DFT results

- tetragonal GeSi2N4 [I-42d, #122]: DFT (PBE) unit cell volume 293.4 Å³, number of atoms in the cell 28, volume per atom 10.48 Å³
- Mo10As7 [Pm]: r2SCAN meta-GGA unit cell volume (Z = 1) 295.1 Å³
- monoclinic CSb7 [P2/m, #10]: r²SCAN+rVV10 unit cell volume 1841 Å³, number of formula units Z 8
- CdSnMoO6 [P312]: PET-OMat-S (machine-learned potential) volume of the unit cell (Z = 1) 119.8 Å³
- trigonal Nb3Ta3C2As4 [P-3m1, #164]: rSCAN unit cell volume (12 atoms) 185.3 Å³, volume per atom 15.45 Å³
- orthorhombic TiCoGe (titanium cobalt germanide) [Pnma, #62]: r2SCAN meta-GGA unit cell volume (Z = 4) 164.4 Å³
- HfSiO4 [F-43m]: SevenNet-l3i5+D3(BJ) (machine-learned potential) unit-cell volume 557.9 Å³, number of atoms in the cell 24
- gamma-LiBO2: DFT (PBE) volume of the unit cell (Z = 4) 117.3 Å³